At the PBE level, the (101) face of AuCa (space group No. 11) shows a specific surface energy of 0.64 J/m^2.
At the PBE level, the (110) surface of Re2Al (space group I4/mmm) shows a specific surface energy of 2.62 J/m^2.
According to r2SCAN, the (10-13) face of CoSn-type TlPt has a specific surface energy of 0.70 J/m^2.
At the PET-OMat-S (machine-learned potential) level, the (010) face of NiFeB2 (space group No. 26) (3.9 Å slab) shows a specific surface energy of 2.30 J/m^2.
According to r2SCAN, the (110) face of Ni2CeB2C (space group No. 139) has a specific surface energy of 1.75 J/m^2.
At the r2SCAN+rVV10 level, the (0001) face of SnIn3I5 (space group No. 164) shows a specific surface energy of 0.03 J/m^2.
At the r2SCAN level, the (221) face of MgLa3 (space group No. 221) shows a specific surface energy of 0.84 J/m^2.
According to r2SCAN, the (100) face of SnCuAg2 (space group No. 31) (9.5 Å slab) (remark: doubtful: it includes the strain energy of another functional's geometry) has a specific surface energy of 0.74 J/m^2.
According to r2SCAN, the (001) face of Pt2Er3 (space group No. 12) has a specific surface energy of 0.77 J/m^2.
According to LDA, the (11-20) surface of AlBNSb (space group R3m) (8.5 Å film) (remark: doubtful: it includes the strain energy of another functional's geometry) has a specific surface energy of 0.63 J/m^2.
According to PET-OMat-S (machine-learned potential), the (11-20) surface of MgCdS2 (space group P3m1) (8.2 Å film) has a specific surface energy of 0.41 J/m^2.
According to r2SCAN+rVV10, the (331) face of Re2VTi (space group No. 225) has a specific surface energy of 3.85 J/m^2.
According to LDA, the (100) face of ordered W0.5Mo0.5N (space group No. 44) (8.5 Å slab) (remark: doubtful: it includes the strain energy of another functional's geometry) has a specific surface energy of 2.36 J/m^2.
According to PET-OMAD-S (machine-learned potential), the (100) face of TaScB2 (space group No. 31) (7.8 Å slab) has a specific surface energy of 2.92 J/m^2.
At the LDA level, the (100) surface of CoNi2Si6 (space group Immm) (3.8 Å film) (remark: doubtful: it includes the strain energy of another functional's geometry) shows a specific surface energy of 1.82 J/m^2.
At the vdW-DF-cx level, the (203) face of SnTl2O3 (space group No. 12) shows a specific surface energy of 0.25 J/m^2.
At the r2SCAN+rVV10 level, the (0001) face of CuNaTe (space group No. 194) (remark: may be polar) shows a specific surface energy of 0.82 J/m^2.
According to MACE-MPA-0+D3(BJ) (machine-learned potential), the (001) surface of LiMgN (space group Pnma) (10.0 Å film) has a specific surface energy of 2.22 J/m^2.
At the r2SCAN+rVV10 level, the (331) face of PbRhLi2 (space group No. 216) shows a specific surface energy of 1.04 J/m^2.
At the PBEsol level, the (010) surface of MgZn3O4 (space group Amm2) (11.7 Å film) (remark: doubtful: the cell's symmetry or starting geometry may have kept it from a lower structure) shows a specific surface energy of 2.82 J/m^2.
At the r2SCAN level, the (110) surface of LuPt2Si (space group Pnma) shows a specific surface energy of 1.57 J/m^2.
At the r2SCAN level, the (110) face of Rh2Ba (space group No. 212) shows a specific surface energy of 1.03 J/m^2.
According to PBE, the (11-21) surface of LaRu3B2 (space group P6/mmm) has a specific surface energy of 1.83 J/m^2.
According to PBEsol+D3, the (100) face of Al2NP (space group No. 115) (5.3 Å slab) (remark: doubtful: it includes the strain energy of another functional's geometry) has a specific surface energy of 1.59 J/m^2.